We ran PBEsol on orthorhombic V2Al3 [Cmcm, no. 63] and found that its cell volume is 286.9 Å³, its number of atoms in the cell is 20 and its volume per atom is 14.34 Å³. When tetragonal MgZnO2 [P4/mmm, no. 123] is calculated with SevenNet-l3i5 (machine-learned potential), the conventional cell volume is 39.78 Å³ and the number of formula units Z is 1. When trigonal TiTeSe [P3m1, no. 156] is calculated with optB88-vdW, the cell volume V (Z = 1) is 77.06 Å³. We ran r²SCAN+U on triclinic BaSr3Bi2Fe2O12 [P1, no. 1] and found that its unit cell volume is 269.8 Å³ and its number of formula units Z is 1. We ran Stillinger-Weber (force field) on wurtzite ZnTe [P6_3mc, no. 186] and found that its cell volume V is 113.5 Å³, its number of atoms in the cell is 4 and its volume per atom is 28.39 Å³. We ran r2SCAN on zincblende MgSe and found that its unit-cell volume is 209.5 Å³ and its number of atoms in the cell is 8. When triclinic Sc7ZrB24O48 [P1, no. 1] is calculated with r2SCAN, the unit cell volume (Z = 1) is 907.2 Å³. We ran r²SCAN+rVV10 on In3GaSb4 [I-42m] and found that its unit cell volume is 528.0 Å³ and its number of formula units Z is 2. We ran HSE06 on tetragonal NiIn2 [I4/mcm, no. 140] and found that its conventional cell volume (Z = 4) is 222.7 Å³ and its volume per atom is 18.56 Å³. When monoclinic Mo2Al3Si [C2, no. 5] is calculated with PBE, the volume of the unit cell (Z = 2) is 178.9 Å³ and the volume per atom is 14.91 Å³. We ran HSE06 on Mg2Cd5Se7 [R3m] and found that its conventional cell volume (hexagonal axes, Z = 3) is 1186 Å³ and its volume per atom is 28.24 Å³. When trigonal Ba2Au [P-3m1, no. 164] is calculated with optB86b-vdW, the unit cell volume (Z = 1) is 142.1 Å³. We ran GFN1-xTB (tight binding) on tetragonal MgPt8 [I4/mmm, no. 139] and found that its unit cell volume is 288.8 Å³ and its number of atoms in the cell is 18. We ran PBEsol+D3(BJ) on Cu3ClI2 [Imm2] and found that its unit cell volume is 280.3 Å³, its number of formula units Z is 2 and its volume per atom is 23.36 Å³. We ran r²SCAN+rVV10 on monoclinic AgBiBr4 [P2/m, no. 10] and found that its unit cell volume is 186.2 Å³, its number of formula units Z is 1 and its volume per atom is 31.04 Å³. When CaNi2P2 [I4/mmm] is calculated with PET-OMat-S (machine-learned potential), the volume of the unit cell (Z = 2) is 143.3 Å³ and the volume per atom is 14.33 Å³. When InAuSb2 [P-4m2] is calculated with PBEsol, the cell volume is 125.9 Å³ and the number of formula units Z is 1. We ran PBEsol on monoclinic Ga3N2Sb [Cm, no. 8] and found that its unit cell volume (24 atoms) is 383.2 Å³. We ran r²SCAN+rVV10 on rhombohedral Co3Sn2S2 [R-3m, no. 166] and found that its unit-cell volume (hexagonal axes) is 319.6 Å³ and its number of atoms in the cell is 21. We ran PBEsol on tetragonal LiBeSb [P4/nmm, no. 129] and found that its unit-cell volume (6 atoms) is 105.4 Å³ and its volume per atom is 17.57 Å³. When monoclinic NaAl2Se3I [Cm, no. 8] is calculated with r²SCAN+rVV10, the conventional cell volume (14 atoms) is 409.8 Å³ and the volume per atom is 29.27 Å³. We ran optPBE-vdW on WMoSe4 [Cm] and found that its volume of the unit cell (12 atoms) is 260.8 Å³ and its volume per atom is 21.73 Å³. We ran r²SCAN+D3(BJ) on SnO2 [Pnma] and found that its cell volume (Z = 8) is 324.4 Å³. We ran r²SCAN+rVV10 on rhombohedral RaPb2(CO3)2F2 [R-3m, no. 166] and found that its cell volume V (hexagonal axes) is 545.6 Å³ and its number of atoms in the cell is 39.